At the r2SCAN+rVV10 level, Rb3 Sc3 Se8 Zr1 in R-3m, No. 166 shows a mean Bader basin volume (Rb) of 27.8 Å³, a mean Bader basin volume (Sc) of 10.8 Å³, a mean Bader basin volume (Zr) of 13.5 Å³ and a mean Bader basin volume (Se) of 35.7 Å³.

According to r²SCAN, Ga3 Ge2 Mn1 Sc3 in P-62m, No. 189 has a mean Bader basin volume (Sc) of 11.7 Å³, a mean Bader basin volume (Mn) of 16.1 Å³, a mean Bader basin volume (Ga) of 18.5 Å³ and a mean Bader basin volume (Ge) of 24.6 Å³.

At the r²SCAN level, Tm3Ru in Pnma shows a mean Bader basin volume (Tm) of 21.7 Å³ and a mean Bader basin volume (Ru) of 34.5 Å³.

At the r²SCAN level, Bi1 Mg1 O6 Sr2 in P2_1/c, No. 14 shows a mean Bader basin volume (Sr) of 16.4 Å³, a mean Bader basin volume (Bi) of 11.8 Å³, a mean Bader basin volume (Mg) of 4.5 Å³ and a mean Bader basin volume (O) of 14.4 Å³.

According to r2SCAN+U, Cr1 Fe3 O24 P6 Sb2 in R3, No. 146 has a mean Bader basin volume (Fe) of 7.6 Å³, a mean Bader basin volume (Cr) of 7.7 Å³, a mean Bader basin volume (Sb) of 20.1 Å³, a mean Bader basin volume (P) of 2.8 Å³ and a mean Bader basin volume (O) of 15.6 Å³.

According to r2SCAN+U, Cs2 F6 Na1 Np1 in Fm-3m, No. 225 has a mean Bader basin volume (Cs) of 34.2 Å³, a mean Bader basin volume (Na) of 8.1 Å³, a mean Bader basin volume (Np) of 18.8 Å³ and a mean Bader basin volume (F) of 16.8 Å³.

According to r2SCAN+rVV10, Cd1 Mg1 S1 Se1 in R3m, No. 160 has a mean Bader basin volume (Mg) of 6.7 Å³, a mean Bader basin volume (Cd) of 21.1 Å³, a mean Bader basin volume (Se) of 35.3 Å³ and a mean Bader basin volume (S) of 38.5 Å³.

According to r²SCAN, F8 Sn1 Sr2 in Cm, No. 8 has a mean Bader basin volume (Sr) of 16.2 Å³, a mean Bader basin volume (Sn) of 9.2 Å³ and a mean Bader basin volume (F) of 13.2 Å³.

At the r²SCAN level, Ag3 Ba1 F6 in Cmmm, No. 65 shows a mean Bader basin volume (Ag) of 21.6 Å³, a mean Bader basin volume (Ba) of 23.9 Å³ and a mean Bader basin volume (F) of 15.2 Å³.

According to r²SCAN, Ag1 Ga2 Zn5 in I4/mmm, No. 139 has a mean Bader basin volume (Ag) of 18.6 Å³, a mean Bader basin volume (Zn) of 14.8 Å³ and a mean Bader basin volume (Ga) of 16.9 Å³.

According to r2SCAN+U, Cl8 Li5 V1 in Cmmm, No. 65 has a mean Bader basin volume (Li) of 3.6 Å³, a mean Bader basin volume (V) of 9.3 Å³ and a mean Bader basin volume (Cl) of 29.9 Å³.

According to r2SCAN+U, Ag1 Cr1 Mo2 O8 in P-3m1, No. 164 has a mean Bader basin volume (Ag) of 18.4 Å³, a mean Bader basin volume (Cr) of 7.5 Å³, a mean Bader basin volume (Mo) of 10.9 Å³ and a mean Bader basin volume (O) of 15.7 Å³.